Computed values

Q: What does r2SCAN meta-GGA give for Ga₃AlSb₄ (space group Amm2)?
A: The cell volume is 463.9 Å³ and the number of atoms in the cell is 16.

Task: estimate the r²SCAN+rVV10 result for AsTeSe3 (space group P21/m).
Answer: cell volume 262.6 Å³ and number of formula units Z 2

Task: estimate the PBEsol+D3 result for BaMg₂Ag₄ (space group I4/mmm).
Answer: cell volume (14 atoms) 296.9 Å³

Task: estimate the r²SCAN+rVV10 result for Tl₂Zn₃S₄ (space group P4̄m2).
Answer: cell volume 198.5 Å³ and number of atoms in the cell 9

Q: What does DFT (PBEsol) give for Rb2NaNbSe4 (space group I-42m)?
A: The cell volume (Z = 2) is 496.2 Å³.

Q: What does DFT (PBEsol) give for SrPbRu₂O₆ (space group Amm2)?
A: The cell volume (20 atoms) is 240.0 Å³.

Task: estimate the HSE06+D3 result for Cs₂NaGaAs₂ (space group Ibam).
Answer: cell volume 695.5 Å³, number of atoms in the cell 24 and volume per atom 28.98 Å³

Q: What does r2SCAN meta-GGA give for Sc₃ZrN₄ (space group Cmmm)?
A: The cell volume (16 atoms) is 184.3 Å³ and the volume per atom is 11.52 Å³.

Task: estimate the r2SCAN meta-GGA result for Li2ZnCl4 (space group Fd-3m).
Answer: cell volume 1098 Å³, number of formula units Z 8 and volume per atom 19.60 Å³

Task: estimate the r²SCAN+rVV10 result for α-AlF3 (space group R-3c).
Answer: cell volume (hexagonal axes, Z = 6) 249.4 Å³

Task: estimate the HSE06 hybrid DFT result for SrMg₂Cd₂ (space group I4/mmm).
Answer: cell volume (10 atoms) 280.2 Å³

Q: What does PBE+U give for Cs₂W₃O₉(TeO₃) (space group P6₃)?
A: The cell volume (Z = 2) is 614.9 Å³ and the volume per atom is 17.08 Å³.